DFT results

r2SCAN+U gives Cu4K4OCl10 (C2/c) (remark: not an altermagnet, but too close in energy to one to be ranked) a spin polarisation of a current along its best direction of 0.00 %, a largest altermagnetic splitting of 0.00 eV and a mean altermagnetic splitting of 0.000 eV.